DFT results

formula  space group  theory  result
CoRu  R-3m  DFT (PBEsol)  unit cell volume (hexagonal axes) 71.47 Å³; number of formula units Z 3
AlB2-type tungsten diboride  -  PET-OMat-S (machine-learned potential)  unit cell volume 26.75 Å³; number of formula units Z 1
Zn4Mg2SSe5  Cm  PET-MAD-S 1.6 (machine-learned potential)  unit cell volume (24 atoms) 559.1 Å³
ZrHf3C4  Pm-3m  r2SCAN meta-GGA  unit cell volume 101.1 Å³; number of formula units Z 1; volume per atom 12.63 Å³
spinel Lu2MgS4  -  PET-OMat-S (machine-learned potential)  unit cell volume 1328 Å³; number of formula units Z 8
lithium molybdate (Li2MoO4)  Fd-3m  vdW-DF-C09  unit cell volume 597.1 Å³; number of atoms in the cell 56; volume per atom 10.66 Å³
In3GaP2As2  Cm  SevenNet-l3i5 (machine-learned potential)  unit cell volume (16 atoms) 424.8 Å³
scheelite-type ScVO4  I41/a  r2SCAN+U  unit cell volume (Z = 4) 250.1 Å³
NiW3  P21/m  r2SCAN meta-GGA  unit cell volume 1048 Å³; number of atoms in the cell 72
IrMoNbTi  F-43m  SCAN  unit cell volume (16 atoms) 249.3 Å³
Nb2Se5  Pmm2  DFT (PBEsol)  unit cell volume 356.6 Å³; number of formula units Z 2
Mo3TiAs4  Pm  r2SCAN meta-GGA  unit cell volume (8 atoms) 131.8 Å³